First-principles data

YCN₂F (space group P2₁/m, No. 11); r2SCAN meta-GGA; shear modulus μ: 47.5 GPa; E: 122 GPa; ν: 0.28; mass per unit volume: 4.04 g/cm³; incompressibility K: 74.4 GPa; universal anisotropy: 1.8
Pd₆VSb (space group P4/mmm, No. 123), neutral Pd vacancy (Vac_Pd) (next to 8 Pd and 4 Sb), 32-atom cell; r2SCAN meta-GGA; mean outward relaxation of the nearest neighbours around the defect: -0.042 Å; maximum atomic displacement in the host lattice: 0.052 Å
NaErGeO4 (space group Pnma); r2SCAN meta-GGA; number of electrons in occupied 5d states per Er atom: 1.2; Er 5d-band center vs. VBM (occupied states): -2.30 eV; number of electrons in occupied 4s states per Ge atom: 0.5; Ge 4s-band center vs. VBM (occupied states): -6.12 eV; number of electrons in occupied 4p states per Ge atom: 1.0; Ge 4p-band center vs. VBM (occupied states): -3.33 eV
HgCu₂SiTe₃Se (space group Cm, No. 8), N on the Te site (N_Te), site 4b at 0.13 0.23 0.76; r2SCAN+rVV10 with HSE06 band edges; trap level Et − Ev (−1/0): 0.02 eV; trap depth Ec − Et (−1/0): 0.68 eV
Mg₄Sb₂O₉ (space group P-3c1, No. 165); r2SCAN meta-GGA; nearest-neighbour bond length d(Sb–O): 1.93 Å; nearest-neighbour bond length d(Mg–O): 2.05 Å
Sr₁₁C₂N₁₀ (space group P4₂/mnm, No. 136); HSE06 hybrid DFT; computed bandgap energy: 1.35 eV
Gd2CuMnO6 (space group P21/c); r2SCAN+U; V/N: 11.3 Å³ per atom
AlIn₅Ca₆ (space group Cmmm, No. 65); r2SCAN meta-GGA; width of the hyperbolic frequency range: 0.00 eV; average interband ε₂ between 800 and 2500 nm: 12
PdAu9Ag2 (space group P4/mmm); r2SCAN meta-GGA; unit cell dimension a: 4.113 Å; cell length c: 12.22 Å
Ge₃₇Se₄₆Te₁₇ glass; r2SCAN with HSE06's shift (remark: a learned potential made the glass; this method failed a lab check: Tauc gap, between like materials); computed Tauc gap: 0.937 eV
Ni₃B (space group Pnma, No. 62), (001)-oriented surface, top layer B, then Ni; r2SCAN meta-GGA; E_vac − EF: 5.06 eV
Se (space group Cmcm); DFT (PBEsol); unit cell dimension a: 12.27 Å; lattice parameter b: 3.837 Å; cell length c: 5.575 Å; mass per unit volume: 5.994 g/cm³; mean nearest-neighbour distance: 2.597 Å; minimum distance between any two atoms: 2.597 Å [measured: Se (metallic, P3121): density = 4.79 g/cm³ (298 K)]
Ga₂Hg₂Sr (space group P4/nmm, No. 129); r2SCAN meta-GGA; V/N: 23.8 Å³ per atom
Mo₂P₃ (space group P-6m2, No. 187); r2SCAN meta-GGA; avg. Bader vol. (Mo): 13.7 Å3; avg. Bader vol. (P): 16.9 Å3
Fm-3m PtSn2(111) on P63/mmc Li3As(0001); r2SCAN+rVV10 with HSE06 band edges (remark: this method failed a lab check: a barrier's change between two metals on one substrate); barrier height ΦBn: -0.36 eV; barrier height ΦBp: 1.44 eV
SnRhY₄Ge₄ (space group C2/m, No. 12); r2SCAN meta-GGA; number of electrons in occupied 5p states per Sn atom: 2.6; centroid of the occupied Sn 5p PDOS (EF = 0): -3.24 eV; number of electrons in occupied 4s states per Ge atom: 1.3; centroid of the occupied Ge 4s PDOS (EF = 0): -9.01 eV; number of electrons in occupied 4p states per Ge atom: 2.9; centroid of the occupied Ge 4p PDOS (EF = 0): -3.05 eV